DFT results

Within PET-OMat-S (machine-learned potential), NiMn intermetallic (R-3m) is found to have a unit-cell volume (hexagonal axes, Z = 6) of 128.8 Å³. TaIn (P4/nmm) was studied in r2SCAN, where its unit-cell volume (Z = 2) equals 81.76 Å³ and its volume per atom equals 20.44 Å³. Within PBEsol, MgMn2Rh3 (P4/mmm) is found to have a unit-cell volume of 82.17 Å³ and a number of formula units Z of 1. Within r²SCAN+rVV10, Rb3HCl2 (P-3m1) is found to have a unit-cell volume (6 atoms) of 194.1 Å³ and a volume per atom of 32.35 Å³. Within rVV10, SnPb3O4 (tin lead oxide) (I4mm) is found to have a unit-cell volume of 323.9 Å³ and a number of atoms in the cell of 16. Ti4In3 intermetallic (P6/mmm) was studied in optB88-vdW, where its unit-cell volume equals 134.1 Å³ and its number of formula units Z equals 1. PbGe (lead germanide) (F-43m) was studied in rev-vdW-DF2, where its unit-cell volume (Z = 4) equals 271.0 Å³. Within PBEsol, CdZn2Se2Te (Imm2) is found to have a unit-cell volume of 254.3 Å³ and a number of atoms in the cell of 12.